{"compound": "C2H6ClCuN7", "space_group": "P21/c, no. 14", "method": "r²SCAN+rVV10", "G [GPa]": 7.4, "Young modulus [GPa]": 19.2, "Poisson's ratio (μ)": 0.31, "D_calc [g/cm^3]": 2.15, "hydrostatic bulk modulus [GPa]": 16.3, "universal anisotropy": 1.1}
{"compound": "cubic NdZn(111) on rhombohedral InF3(0001)", "method": "r²SCAN+rVV10 with HSE06 band edges", "remark": "this method failed a lab check: a barrier's change between two metals on one substrate; 4f levels left out", "n-type SBH [eV]": 0.0805, "p-type SBH [eV]": 6.36}